Simulation summary

| Formula | Symmetry | Method | Result |
|---|---|---|---|
| S4 V2 Zn1 | #46 | DFT-r2SCAN | number of electrons in occupied 3d states per Zn atom 10; barycentre of the filled part of the Zn 3d band referenced to the valence band edge E_v -7.08 eV; number of electrons in occupied 3d states per V atom 3.6; barycentre of the filled part of the V 3d band referenced to the valence band edge E_v -1.92 eV; number of electrons in occupied 3p states per S atom 4.8; barycentre of the filled part of the S 3p band referenced to the valence band edge E_v -3.39 eV |
| In3Ga | Fm-3m | DFT-r2SCAN | absorption cross section per unit volume of a small sphere in water from 400 to 700 nm 2.4 μm²/μm³; absorption cross section per unit volume of a small sphere in water from 700 to 1350 nm 0.80 μm²/μm³ |
| Ce1 Mg1 N1 Sb1 | #129 | DFT-r2SCAN | valence-band separation E_v1 − E_v2 0.00 eV |
| C4H20B4Cl2N2O6 | #2 | PBEsol+D3(BJ) | computed energy gap 3.75 eV |